Simulation summary

crystal & symmetry & method & remark & net moment [μB/formula unit] \\
\hline
Y3RuAl3Ge2 & P-62m & PBE & - & 0.00 \\
Mn$_2$ReCdGe$_2$ & Cccm & HISS & another spin order may be lower & 7.63 \\
tetragonal thorium dicarbide & P4$_2$/mmc & r2SCAN & - & 0.00 \\
Zr$_2$CoNiGeSb & P2$_1$/m & r2SCAN & - & 0.00 \\
KSb(PO$_4$)$_2$ & R-3m & r2SCAN & - & 0.00 \\
InSiS$_3$ & P-31m & r2SCAN+rVV10 & - & 0.00 \\
VPtSi & Pnma & r2SCAN & not the ground state & 1.06 \\
Sc$_2$W$_3$Ge$_4$ & Pnma & r2SCAN & - & 0.00 \\